DFT results

| compound | space group | case | method | remark | result |
|---|---|---|---|---|---|
| Na$_{2}$CuAuTe$_{2}$ | P$\bar{6}$m2 | - | r2SCAN+rVV10 | - | Re ε$_{r}$ at 633 nm wavelength 8.1; imaginary dielectric function ε$_{2}$(633 nm) 3.3 |
| Ca$_{3}$Ga$_{5}$ | Cmcm | conduction electrons | HSE06 with spin–orbit coupling | - | S at carrier concentration 1e+18 cm⁻³ and T = 900 K 18 μV/K; S at carrier concentration 1e+19 cm⁻³ and T = 900 K 18 μV/K; S at carrier concentration 1e+21 cm⁻³ and T = 900 K 23 μV/K |
| HfZrPtS$_{6}$ | Cm | - | r2SCAN+SOC | doubtful: it includes the strain energy of another functional's geometry | formation enthalpy -1.31 eV atom⁻¹ |
| cubic ZnS (100)/Cu$_{2}$CdSnS$_{4}$ (001), lattice match 2 | - | - | r2SCAN+rVV10 with HSE06 band edges | - | E$_{v}$(ZnS) - E$_{v}$(Cu$_{2}$CdSnS$_{4}$) -0.167 eV; E$_{c}$(ZnS) - E$_{c}$(Cu$_{2}$CdSnS$_{4}$) 2.17 eV |
| ordered InAs$_{0.75}$P$_{0.25}$ | P$\bar{4}$3m | C$_\text{P}$ defect, under the most favorable growth conditions for the defect | r2SCAN+rVV10 with HSE06 band edges | - | formation energy at the VBM for charge state 0 2.89 eV; formation energy at the VBM for charge state -1 2.92 eV |
| cubic barium plutonate | - | - | r2SCAN+U | - | Pu–O nearest-neighbor distance 2.21 Å; Ba–O nearest-neighbor distance 3.12 Å |
| Fm-3m Pd(111) on F-43m CdS(111)A | - | - | r2SCAN+rVV10 | this method failed a lab check: work of separation | work of separation per unit area 1.94 J/m2 |
| Ba$_{3}$Ca$_{2}$Si$_{2}$N$_{6}$ | C2/c | - | r2SCAN shifted to the HSE06 gap | - | direct absorption onset at α = 1 μm⁻¹ 3.10 eV; computed absorption onset relative to the band gap 0.47 eV; direct absorption onset at α = 10 μm⁻¹ 3.59 eV; direct absorption coefficient at 589 nm 0.00 per μm; theoretical maximum power conversion efficiency of a 0.5 μm thick solar cell from direct absorption 3.2 % |
| TiSnO$_{4}$ | Pnc2 | (110) surface | r2SCAN | - | surface energy per unit area 1.43 J/m2 |
| Ba$_{3}$Sn$_{2}$ | P4$_{3}$2$_{1}$2 | In$_\text{Sn}$ defect | r2SCAN with HSE06 band edges | - | transition level ε(1+/0) measured from the VBM 0.24 eV; donor ionization energy (1+/0) 0.51 eV; acceptor ionization energy (0/1-) 0.41 eV; transition level ε(0/1-) measured down from the CBM 0.34 eV |
| lithium dihydrogen phosphite | Pna2$_{1}$ | (010) surface, H-terminated, with H (out of Li$_{2}$H$_{2}$), PO, O, O, H, Li$_{2}$H (out of Li$_{2}$H$_{2}$) and O beneath, from the bulk band edges | r2SCAN | - | surface electron affinity -0.92 eV |
| Ti$_{3}$InN | Pm$\bar{3}$m | uniaxial strain ∥ [001]: -1.6% | r2SCAN | - | volume per atom 14.7 Å^3/atom |